Simulation summary

compound, space group, method, wave-like tunneling fraction of the lattice thermal conductivity at 300 K calculated with r2SCAN [%], max/min LTC anisotropy at 300 K (DFT-r2SCAN + BTE), lowest principal lattice thermal conductivity at 300 K from the phonon Boltzmann equation with r2SCAN force constants [W/(m K)], "mean phonon Γ/ω (r2SCAN, 300 K) [%]", "isotropic average of the lattice thermal conductivity tensor at 300 K (Boltzmann transport, r2SCAN meta-GGA) [W/(m K)]"
Cs2K4Pd3C6, C2/m, Boltzmann equation in r2SCAN, 8.00, 11.44, 0.84, 4.1, 3.82